First-principles data

Within PW91, cubic zinc sulfide is found to have a volume of the unit cell (Z = 4) of 163.5 Å³ and a volume per atom of 20.44 Å³.